## ScAg2 in I4/mmm
optB88-vdW results
cell volume (6 atoms): 112.5 Å³

## RbZn2Cl5 in C2
HSE06 results
cell volume (16 atoms): 486.3 Å³
volume per atom: 30.39 Å³

## wurtzite cadmium telluride in P63mc
LDA results
cell volume: 131.8 Å³
number of atoms in the cell: 4

## AuAg in R-3m
PBE results
cell volume (hexagonal axes): 107.7 Å³
number of formula units Z: 3
volume per atom: 17.95 Å³

## TiMn4Mo in F-43m
PBEsol results
cell volume (Z = 4): 289.6 Å³

## Ca3AsCl3 in Pm-3m
r2SCAN+rVV10 results
cell volume (Z = 1): 186.7 Å³
volume per atom: 26.67 Å³

## Ta3MoGa2C2 in P3m1
MACE-MPA-0 (machine-learned potential) results
cell volume: 113.2 Å³
number of formula units Z: 1

## ZrNb3Ge2 in I4mm
PBEsol results
cell volume: 209.9 Å³
number of atoms in the cell: 12
volume per atom: 17.49 Å³

## AgCu2Ru5 in Cm
r2SCAN results
cell volume (16 atoms): 216.6 Å³

## ZnAgAl2 in P4/mmm
r2SCAN results
cell volume: 64.04 Å³
number of atoms in the cell: 4

## YAuGa in P63/mmc
LDA results
cell volume: 117.8 Å³
number of formula units Z: 2
volume per atom: 19.63 Å³

## TiV3Rh2Pt2 in Fmmm
HSE06 results
cell volume (Z = 4): 442.6 Å³